Computed values

- AlNi6Si [P4/mmm, no. 123]: r2SCAN interband part of Im ε(ω) at a photon energy of 3 eV 8.7, interband part of Im ε(ω) at a photon energy of 5 eV 7.9
- Mn2LaSi [R3m, no. 160]: r2SCAN zz component of the La electric-field-gradient tensor in its principal axis system -3.68 ×10²¹ V/m², La-site field-gradient asymmetry parameter 0.00, La quadrupolar coupling constant CQ (absolute value) 18.3 MHz, highest nuclear quadrupole resonance frequency of lanthanum 3.93 MHz, zz component of the Si electric-field-gradient tensor in its principal axis system 0.03 ×10²¹ V/m²
- Rb2Cr2O7 [P21/c]: r2SCAN enthalpy of formation -2.03 eV atom⁻¹
- In2Co3O8 [C2/m, no. 12]: r²SCAN+U second-order elastic constant C11 341 GPa, second-order elastic constant C12 118 GPa, second-order elastic constant C13 153 GPa, second-order elastic constant C22 342 GPa, second-order elastic constant C23 136 GPa, second-order elastic constant C33 306 GPa
- In2Ag2SiSe6 [Cc, no. 9]: r²SCAN + SOC (remark: The undoped crystal's own electrons and holes change the coefficient by 10 μV/K or more up to 10¹⁸ per cm³ at 900 K, and the second set's often at heavier doping and lower temperature too. Those values hang on the gap, and on giving electrons and holes the same relaxation time. r2SCAN usually makes a gap too narrow. HSE06 gives these bands a gap of 1.41 eV) intrinsic thermopower at 600 K with a scattering rate proportional to the density of states -737 uV/K, intrinsic thermopower at 900 K with a scattering rate proportional to the density of states -481 uV/K
- Ir2Rh3Cr [P2_1/m, no. 11]: r2SCAN calculated band gap 0.00 eV
- AgLaF4 [P4/mmm]: PBEsol+D3(BJ) volume per atom 15.3 Å^3/atom
- PtCaGe [Imm2, no. 44], under 3 GPa: SevenNet-0 (machine-learned potential) softest optical mode frequency at q = 0 (negative if unstable) 62.43 cm-1
- MgAg4Zn2Ga [P4/mmm]: HSE06 (remark: doubtful: it relaxed to a cell whose proportions differ from the given one's by over 8%) volume per atom 16.7 Å^3/atom
- Heusler MnNi2Sb (331) [Fm-3m, no. 225]: r2SCAN work function Φ 4.58 eV
- amorphous La0.1818Hf0.1818O0.6364, silver in an interstitial position, site-averaged: HSE06 (remark: this method missed its lab check; a learned potential made the glass; only 1 of 6 sites gave a value) Et − EV, vertical transition +1 → 0 4.95 eV, vertical transition level (+1 → 0), depth below the conduction band minimum 0.30 eV
- SmTiO3 [Pnma]: r²SCAN+U second-order elastic constant C44 77.0 GPa, second-order elastic constant C55 76.1 GPa, second-order elastic constant C66 92.5 GPa